{"compound": "Cs2C2O5", "space_group": "P2_1, monoclinic", "method": "r²SCAN", "volume of the conventional unit cell (18 atoms) [Å³]": 327.8}